DFT results

Task: estimate the PBEsol + SOC result for 1T-cobalt ditelluride.
Answer: phonon energy ħω below which 50% of the resistivity ρ(77 K) arises 10 meV

Q: What does r2SCAN give for TbCo2Si2 (space group No. 139)?
A: The phonon energy ħω below which 50% of the resistivity ρ(77 K) arises is 14 meV.

Q: What does PBEsol + SOC give for D022 hafnium trialuminide?
A: The phonon energy ħω below which 50% of the resistivity ρ(77 K) arises is 16 meV.

Q: What does r2SCAN give for LaPdSn (space group P-62m)?
A: The phonon energy ħω below which 50% of the resistivity ρ(77 K) arises is 10 meV.

Q: What does r2SCAN give for nickel cobalt sulfide (space group No. 227)?
A: The phonon energy ħω below which 50% of the resistivity ρ(77 K) arises is 18 meV.

Q: What does PBEsol + SOC give for LaPtIn (space group No. 189)?
A: The phonon energy ħω below which 50% of the resistivity ρ(77 K) arises is 9.9 meV.

Task: estimate the r2SCAN result for Tm2AlSi2 (space group No. 71).
Answer: phonon energy ħω below which 50% of the resistivity ρ(77 K) arises 14 meV

Task: estimate the r2SCAN result for LaRh2Ge2 (space group No. 139).
Answer: phonon energy ħω below which 50% of the resistivity ρ(77 K) arises 13 meV

Task: estimate the r2SCAN result for La2Mg4RhAg (space group Amm2).
Answer: phonon energy ħω below which 50% of the resistivity ρ(77 K) arises 8.2 meV